With DFT-r2SCAN, we obtain for the (001) surface plane of Nd4Bi3Te in I4/mmm an adsorption energy of whole NH3 in r2SCAN of -0.95 eV.

Calculations on Sc2ZrCu3Al3 in Amm2 with DFT-r2SCAN yield a theoretical band gap of 0.00 eV.